monoclinic Co3Se4 by PET-OMat-S (machine-learned potential) -> cell volume (14 atoms) 226.0 Å³
BaMgGe [Pnma] by LDA -> cell volume (12 atoms) 314.7 Å³